DFT-r2SCAN gives LaCr4Al8 (I4/mmm) a vibrational entropy (50 K) of 14 J/(mol K), a vibrational entropy (100 K) of 77 J/(mol K), a vibrational entropy (200 K) of 221 J/(mol K), a vibrational entropy (298 K) of 332 J/(mol K), a vibrational entropy (600 K) of 546 J/(mol K) and a vibrational entropy (1000 K) of 708 J/(mol K).

DFT-r2SCAN gives BaAl4O7 (C2/c) a vibrational entropy (50 K) of 13 J/(mol K), a vibrational entropy (100 K) of 48 J/(mol K), a vibrational entropy (200 K) of 127 J/(mol K), a vibrational entropy (298 K) of 198 J/(mol K), a vibrational entropy (600 K) of 364 J/(mol K) and a vibrational entropy (1000 K) of 505 J/(mol K).

DFT-r2SCAN gives BaBiAsO6 (P312) a vibrational entropy (50 K) of 21.6 J/(mol K), a vibrational entropy (100 K) of 60.3 J/(mol K), a vibrational entropy (200 K) of 132.3 J/(mol K), a vibrational entropy (298 K) of 193.5 J/(mol K), a vibrational entropy (600 K) of 327.6 J/(mol K) and a vibrational entropy (1000 K) of 437.4 J/(mol K).

r2SCAN+rVV10 gives Bi2GeS4 (Pnma) a vibrational entropy (50 K) of 46.9 J/(mol K), a vibrational entropy (100 K) of 108.5 J/(mol K), a vibrational entropy (200 K) of 204.4 J/(mol K), a vibrational entropy (298 K) of 268.1 J/(mol K), a vibrational entropy (600 K) of 386.4 J/(mol K) and a vibrational entropy (1000 K) of 475.3 J/(mol K).